DFT results

- CsSbP2O8 (P-3, trigonal), valence-band holes: HSE06 with spin–orbit coupling Seebeck coefficient at 300 K (doping 1e+18 per cm³) 734 μV/K, Seebeck coefficient at 300 K (doping 1e+19 per cm³) 536 μV/K, Seebeck coefficient at 300 K (doping 1e+20 per cm³) 342 μV/K, Seebeck coefficient at 300 K (doping 1e+21 per cm³) 166 μV/K
- ScIrCuAl (F-43m): DFT-r2SCAN states at Fermi level with spin-orbit coupling 0.50 per eV per atom, cohesive energy with spin-orbit coupling 5.19 eV/atom
- RuScSr2O6 (C2/m, monoclinic): DFT-r2SCAN gap slope with pressure -7.2 meV/GPa, calculated gap slope with log volume 1.18 eV, calculated least direct gap slope with log volume 0.75 eV, log moment slope with log volume 0.15, hydrostatic bulk modulus 165 GPa
- ScY2Te4 (C2/m, monoclinic): r2SCAN+rVV10 field gradient Vzz (Y) -2.60 ×10²¹ V/m², field gradient's asymmetry (Y) 0.01, field gradient Vzz (Sc) -2.72 ×10²¹ V/m², field gradient's asymmetry (Sc) 0.52, quadrupole coupling size (Sc) 14.5 MHz, highest NQR line (Sc) 3.01 MHz
- IrAu2Zn3 (Cmmm), 193Ir Mössbauer spectrum: DFT-r2SCAN isomer shift against Ir metal (Ir) -0.98 mm/s
- SnHPO4 (P2_1/c, monoclinic): r2SCAN+rVV10 elastic constant (C46) 1.4 GPa
- Cr4CoZnO8 (F-43m, cubic): r2SCAN+U mean on site force constant (Zn) 169 N/m, mean on site force constant (Co) 194 N/m, mean on site force constant (Cr) 380 N/m, mean on site force constant (O) 245 N/m
- NiCoMg (Imma, orthorhombic), double counting: fixed, bands: r2scan, kelvin: 600: r2SCAN+DMFT at 600 K with a fixed double counting magnetic ions' share of the states at the poorer edge of the gap by DMFT, taken as 0 if there is no gap or a wide band sets it 0.00 %
- VP2O7 (P2_1, monoclinic): r2SCAN+U shifted to the HSE06 gap onset of direct absorption at 1 per μm 2.96 eV, calculated onset above band gap 0.17 eV, onset of direct absorption at 10 per μm 4.11 eV, direct absorption at 589 nm 0.00 per μm, efficiency of an ideal solar cell 0.5 μm thick by direct absorption 4.3 %
- chalcopyrite CuBSe2, temperature: 900, bands: hse06, carriers: electrons, doping: 19: strained cells' levels (r2SCAN, without spin-orbit coupling) electrons' deformation potential 2.9 eV
- SrLaMnO4 (I4mm): r2SCAN+U states at the Fermi level per eV per atom of its element (Sr 4d) 0.013, states at the Fermi level per eV per atom of its element (La 5d) 0.018, states at the Fermi level per eV per atom of its element (La 4f) 0.008, states at the Fermi level per eV per atom of its element (Mn 3d) 0.43, states at the Fermi level per eV per atom of its element (O 2p) 0.12
- Bi5Y3O12 (I-43m, cubic): DFT-r2SCAN rms displacement along one axis at 0 K (Y) 0.038 Å, rms displacement along one axis at 0 K (Bi) 0.031 Å, rms displacement along one axis at 0 K (O) 0.060 Å